Computed values

| formula | space group | method | remark | result |
|---|---|---|---|---|
| NbHfTaC3 | Imm2 | PET-OMAD-S (machine-learned potential) | - | unit cell volume (12 atoms) 136.0 Å³ |
| zincblende aluminum arsenide | - | revPBE+D3(BJ) | - | unit cell volume (Z = 4) 176.9 Å³ |
| Cu2Al2Te2SeS | P1 | PET-MAD-S 1.6 (machine-learned potential) | - | unit cell volume 187.1 Å³; number of formula units Z 1 |
| Hg2SSe | P-4m2 | DFT-LDA | - | unit cell volume 105.3 Å³; number of atoms in the cell 4; volume per atom 26.32 Å³ |
| Li2SrZn2Si2 | R-3m | r²SCAN | - | unit cell volume (hexagonal axes) 396.3 Å³; number of atoms in the cell 21; volume per atom 18.87 Å³ |
| Co2B (dicobalt boride) | Pnma | SevenNet-l3i5 (machine-learned potential) | doubtful: it relaxed to a cell whose proportions differ from the given one's by over 8% | unit cell volume 107.0 Å³; number of formula units Z 4; volume per atom 8.917 Å³ |
| YbBrF | P4/nmm | r²SCAN | - | unit cell volume (6 atoms) 122.8 Å³ |
| antiperovskite Ti3TlN | - | r²SCAN | - | unit cell volume 74.45 Å³; number of atoms in the cell 5 |
| B2 AgMg | - | AM05 | - | unit cell volume (2 atoms) 35.57 Å³ |
| CrZrCN | R3m | GGA-PBEsol | not the ground state | unit cell volume (hexagonal axes, 12 atoms) 124.8 Å³ |
| RaSrCu2O4 | P4/mmm | r²SCAN | - | unit cell volume 116.5 Å³; number of atoms in the cell 8; volume per atom 14.56 Å³ |
| Ga6SbAs5 | Cm | HSE | - | unit cell volume (Z = 2) 581.3 Å³; volume per atom 24.22 Å³ |